Computed values

Cs2Ni3BC13Te4 (P-6) | r2SCAN meta-GGA | total magnetic moment: 0.00 μB per formula unit
CoPd2Al3 (P4/mmm) | r2SCAN meta-GGA (remark: other calculations of this phase find no net moment) | total magnetic moment: 0.65 μB per formula unit